Simulation summary

tetragonal MoFe2Rh5 (No. 139) by DFT-r2SCAN → E_above_hull 77 meV/atom, cohesive energy (E_coh) 5.44 eV/atom, DOS(EF) 0.65 per eV per atom, γ_bare 12.24 mJ/(mol K²), ρ 11.03 g/cm³
cubic YAg4Al (No. 216) by DFT-r2SCAN → E_above_hull 115 meV/atom, cohesive energy (E_coh) 3.35 eV/atom, DOS(EF) 0.08 per eV per atom, γ_bare 1.20 mJ/(mol K²), ρ 7.81 g/cm³